First-principles data

According to r2SCAN+rVV10, monoclinic Tl<sub>6</sub>Te<sub>3</sub>S (C2/m, No. 12) has a volume-specific absorption cross-section σ<sub>abs</sub>/V of a small sphere in H₂O (400–700 nm) of 8.9 μm²/μm³ and a volume-specific absorption cross-section σ<sub>abs</sub>/V of a small sphere in H₂O (700–1350 nm) of 2.1 μm²/μm³.
At the MACE-MPA-0 (machine-learned potential) level, tetragonal Ti<sub>2</sub>FeCu (P4/mmm, No. 123) shows a Voigt–Reuss–Hill shear modulus of 43.22 GPa, a Hill-averaged Young's modulus of 116.7 GPa, a single-crystal elastic constant C11 of 184.3 GPa, a single-crystal elastic constant C12 of 104.5 GPa, a single-crystal elastic constant C13 of 111.1 GPa and a single-crystal elastic constant C33 of 150.9 GPa.
At the mBEEF level, monoclinic K<sub>2</sub>AlInSb<sub>2</sub> (Cm, No. 8) shows a calculated E<sub>g</sub>^dir of 0.945 eV.
At the r2SCAN+rVV10 level, tetragonal Cs<sub>2</sub>TaAt<sub>6</sub> (I4/mmm, No. 139) shows an energy separation to the next valence band of the same spin of 0.95 eV.